r2SCAN run on trigonal La3Sb2Te [P-3m1] finished: cell volume = 210.0 Å³, number of atoms in the cell = 6, volume per atom = 35.00 Å³
r2SCAN0 run on rhombohedral antimony arsenide [R3m] finished: cell volume (hexagonal axes, Z = 3) = 160.9 Å³
r2SCAN+rVV10 run on rhombohedral TlErZnS3 [R3m] finished: unit cell volume (hexagonal axes) = 419.0 Å³, number of atoms in the cell = 18
PBE+U run on monoclinic PbNi2TlF9 [C2/c] finished: conventional cell volume (Z = 4) = 729.0 Å³, volume per atom = 14.02 Å³
r2SCAN run on T-yttrium niobate finished: unit cell volume = 296.6 Å³, number of formula units Z = 4
r2SCAN run on orthorhombic Na2CoO2 [Pnma] finished: volume of the conventional unit cell = 272.0 Å³, number of formula units Z = 4
PBEsol run on trigonal In3PAs2 [P-3m1] finished: cell volume V = 130.9 Å³, number of formula units Z = 1, volume per atom = 21.82 Å³
PBE+D3(BJ) run on indium nitride finished: unit-cell volume (Z = 2) = 64.03 Å³
PBEsol run on orthorhombic HfTi3NbN5 [Imm2] finished: conventional cell volume (20 atoms) = 200.4 Å³
r2SCAN run on Pd15AuSn4 [P4/mmm] finished: volume of the unit cell = 318.6 Å³, number of formula units Z = 1
r2SCAN+rVV10 run on Ru2VGa [Fm-3m] finished: unit-cell volume = 211.5 Å³, number of formula units Z = 4, volume per atom = 13.22 Å³
PBEsol run on trigonal LuScMn2O6 [P-3m1] finished: unit cell volume = 113.0 Å³, number of formula units Z = 1
r2SCAN run on tetragonal YMgSn2 [P4/mmm] finished: conventional cell volume = 98.52 Å³, number of formula units Z = 1
SOGGA run on tetragonal LaPdNiGe2 [P4/nmm] finished: unit cell volume = 173.8 Å³, number of formula units Z = 2
rVV10 run on ZrPt2S5Se [P3m1] finished: cell volume V = 188.1 Å³, number of formula units Z = 1
AM05 run on Nb [Fm-3m] finished: cell volume V = 73.17 Å³, number of atoms in the cell = 4
r2SCAN run on MoN [R3m] finished: cell volume V (hexagonal axes) = 481.4 Å³, number of formula units Z = 24
PET-OMat-S (machine-learned potential) run on SrAgSn3 [I4mm] finished: unit cell volume (10 atoms) = 288.9 Å³
SevenNet-l3i5 (machine-learned potential) run on tetragonal Ru2CoAl3 [P4/mmm] finished: volume of the unit cell (6 atoms) = 77.29 Å³
r2SCAN run on tetragonal Fe7RhN [P4/mmm] finished: volume of the unit cell = 105.2 Å³, number of atoms in the cell = 9
HSE06 run on trigonal CuHfN2 [P3m1] finished: volume of the conventional unit cell (Z = 1) = 47.29 Å³
PBEsol run on orthorhombic Ga3As2Sb [Imm2] finished: volume of the unit cell = 294.2 Å³, number of formula units Z = 2
r2SCAN run on orthorhombic Ca2Ga3 [Cmcm] finished: conventional cell volume = 485.0 Å³, number of formula units Z = 4, volume per atom = 24.25 Å³
PBEsol run on hexagonal HfZrCS [P-6m2] finished: unit cell volume (Z = 2) = 118.1 Å³, volume per atom = 14.76 Å³
r2SCAN run on tetragonal Be2SnGeP4 [I-4] finished: conventional cell volume = 298.9 Å³, number of atoms in the cell = 16, volume per atom = 18.68 Å³
r2SCAN run on cubic LiRuGaSn [F-43m] finished: cell volume V (16 atoms) = 246.4 Å³
PBEsol run on tetragonal MoIr3Al2 [P4/mmm] finished: volume of the conventional unit cell = 82.46 Å³, number of formula units Z = 1
PBEsol run on Au [Fm-3m] finished: unit-cell volume = 68.07 Å³, number of atoms in the cell = 4
r2SCAN run on Mn2Be17 [R-3m] finished: cell volume (hexagonal axes) = 482.2 Å³, number of formula units Z = 3
AM05 run on AgHg2BTe4 [I-4] finished: cell volume (16 atoms) = 464.9 Å³
PBEsol run on monoclinic Si4CSn3 [Cm] finished: volume of the conventional unit cell (16 atoms) = 355.9 Å³, volume per atom = 22.24 Å³
MACE-MPA-0 (machine-learned potential) run on calcite-type scandium borate [R-3c] finished: conventional cell volume (hexagonal axes) = 309.4 Å³, number of formula units Z = 6